[PET-OMat-S (machine-learned potential)] Pt₂NiSi in Fmmm: unit cell volume (Z = 8) = 435.4 Å³, volume per atom = 13.61 Å³
[rev-vdW-DF2] rock-salt TiN: unit cell volume (Z = 4) = 75.73 Å³
[HSE06] wurtzite ZnO: unit cell volume (Z = 2) = 47.76 Å³, volume per atom = 11.94 Å³
[HSE06] In2Al4Sb3As3 in P3m1: unit cell volume (12 atoms) = 332.7 Å³
[r2SCAN+rVV10] A15 V₃Sn: unit cell volume (8 atoms) = 119.2 Å³
[PBEsol] CdZnSe₂ in Cm: unit cell volume (16 atoms) = 401.1 Å³
[rMS-RPBEl] CsLuSe2 in P63/mmc: unit cell volume (8 atoms) = 260.0 Å³, volume per atom = 32.50 Å³
[PBEsol] CuInS₂ in P3m1: unit cell volume (4 atoms) = 83.19 Å³, volume per atom = 20.80 Å³
[r2SCAN+rVV10] NaHgAuS₂ in Pccm: unit cell volume (10 atoms) = 233.0 Å³, volume per atom = 23.30 Å³
[r2SCAN] Ca₂LaSbN in P4/mmm: unit cell volume = 120.4 Å³, number of atoms in the cell = 5
[r2SCAN] Th₂Al in I4/mcm: unit cell volume (12 atoms) = 338.8 Å³
[r2SCAN] Ti₅RhSb₂ in I4/mcm: unit cell volume (32 atoms) = 572.2 Å³
[r2SCAN] TlPu(AsO₄)₂ in C2/m: unit cell volume (Z = 2) = 421.9 Å³
[mBEEF] Nb₂Mo₃ in C2/m: unit cell volume (Z = 2) = 161.2 Å³, volume per atom = 16.12 Å³
[r2SCAN] KHI2 in I4/mcm: unit cell volume (16 atoms) = 558.6 Å³, volume per atom = 34.91 Å³
[LDA] Mo₂RhNi in Pmmm: unit cell volume = 53.17 Å³, number of atoms in the cell = 4, volume per atom = 13.29 Å³
[SevenNet-l3i5 (machine-learned potential)] Hf₃Zr₂N₅ in Immm: unit cell volume = 237.9 Å³, number of atoms in the cell = 20
[r2SCAN] NiAs-type MnO in P6₃/mmc: unit cell volume = 43.08 Å³, number of formula units Z = 2
[PET-OMat-S (machine-learned potential)] TaVN₂ in P-6: unit cell volume (Z = 3) = 126.2 Å³
[SG4] HfTa₃W₄ in P4/mmm: unit cell volume = 135.1 Å³, number of atoms in the cell = 8, volume per atom = 16.89 Å³
[r2SCAN+U] Li6FeBr6Cl2 in I4/mmm: unit cell volume = 625.8 Å³, number of formula units Z = 2, volume per atom = 20.86 Å³
[PBEsol] TaWCN in Pmm2: unit cell volume (Z = 1) = 41.90 Å³
[HISS] CaRh₂Zn₂B in P4/mmm: unit cell volume = 94.57 Å³, number of atoms in the cell = 6, volume per atom = 15.76 Å³
[MACE-MPA-0 (machine-learned potential)] Y₂Ni₃TlGe₄ in P-4m2: unit cell volume = 179.1 Å³, number of formula units Z = 1